Calculations on Mg5Se4S (space group Immm) with HSE yield a computed Eg^dir of 2.69 eV.
Calculations on Co2Ge3O8 (space group Pmn21, No. 31) with r²SCAN yield a magnetization M of 0.00 μB per atom.
Calculations on K2Mg(CO3)2·4H2O (space group P21/c, No. 14) with r2SCAN+rVV10 shifted to the HSE06 gap yield a static refractive index n(0) of 1.51, an electronic dielectric constant of 2.29, an optical constant n at 589 nm of 1.52, a long-wavelength Δn of 0.056, a birefringence Δn at 589 nm of 0.058 and an Abbe number of 77. Experimentally, it has a refractive index of 1.485 (baylissite, at 589 nm).
With r²SCAN, we obtain for Li2Cu2IrO6 (space group C2/m, No. 12) a mean combined spin moment of each Cu atom and the polarization it induces of 0.98 μB and a mean combined spin moment of each Ir atom and the polarization it induces of 2.34 μB.
With r²SCAN, we obtain for Ta3Rh (space group P4/mmm, No. 123) an unscreened plasma energy of the conduction electrons of 5.68 eV, a lowest bare plasma energy over all polarisations of 4.84 eV, a lowest plasmon frequency of 22.11 eV, a plasmonic figure of merit −ε′/ε″ at 633 nm of 0.29, a solar absorptance of an opaque sample of 34 % and a fraction of daylight transmitted by a 10-nm-thick film of 19 %.
With HSE, we obtain for Na2ZnAlF7 (space group Imma, No. 74) a computed Eg^dir of 7.37 eV and a computed band gap including spin-orbit coupling of 7.37 eV.
Calculations on ordered CdSe0.5S0.5 (space group R3m, No. 160) with r²SCAN yield a shear modulus of 16 GPa and an elastic modulus of 44 GPa.
Calculations on Vac_O in strontium stannate (space group Imma, No. 74) (8g site at (0.25, 0.04, 0.25)) with r2SCAN with HSE06 band edges (remark: further charges may be stable; The perfect crystal gains by a distortion that a defect or a carrier set off in another calculation, so it is probably unstable at 0 K, and these numbers are for the undistorted form) yield a double donor level (2+/+) above Ev of 2.70 eV, a double donor level (2+/+) below Ec of 0.77 eV, a donor level (+/0) above Ev of 2.73 eV and a donor level (+/0) below Ec of 0.74 eV.
Calculations on fluorite-type NiSi2(111) on a cubic RbBr(100) substrate with r2SCAN+rVV10 with HSE06 band edges (remark: this method failed a lab check: a barrier's change between two metals on one substrate) yield a φBn of 3.06 eV and a φBp of 2.30 eV.
With r²SCAN, we obtain for La2CuIn (space group Fm-3m, No. 225) an unscreened plasma energy of the conduction electrons of 2.70 eV, a lowest plasmon frequency of 10.70 eV, a plasmonic figure of merit −ε′/ε″ at 633 nm of 0.00, a solar absorptance of an opaque sample of 42 %, a fraction of daylight transmitted by a 10-nm-thick film of 24 % and a mean imaginary dielectric constant ε₂ due to interband transitions at wavelengths of 800 to 2500 nm of 41.
With r²SCAN, we obtain for La2MgZn3Al4 (space group P-4m2, No. 115) a C11 of 124 GPa, a C12 of 33.9 GPa, a C13 of 53.6 GPa, a C33 of 105 GPa, a C44 of 63.2 GPa and a C66 of 52.6 GPa.
Calculations on nickel sulfarsenide (space group P213, No. 198) with r²SCAN yield a 3p-projected electron count per S site in the occupied bands of 4.5 and a centroid of the occupied S 3p PDOS (EF = 0) of -4.79 eV.